Computed values

[hybrid DFT (HSE06)] NdAlO3 (space group R-3c), electrons: maximum power factor divided by relaxation time at 300 K = 8.4 ×10¹⁰ W/(m K² s), maximum power factor divided by relaxation time at 600 K = 22 ×10¹⁰ W/(m K² s), maximum power factor divided by relaxation time at 900 K = 39 ×10¹⁰ W/(m K² s)